{"compound": "rhombohedral hafnium niobium nitride Hf4NbN5", "space_group": "No. 166", "method": "PBE", "conventional cell volume (hexagonal axes) [Å³]": 348.9, "number of formula units Z": 3}
{"compound": "tetragonal lithium beryllium antimonide LiBeSb", "space_group": "No. 129", "method": "PET-OMAD-S (machine-learned potential)", "conventional cell volume [Å³]": 104.6, "number of formula units Z": 2, "volume per atom [Å³]": 17.44}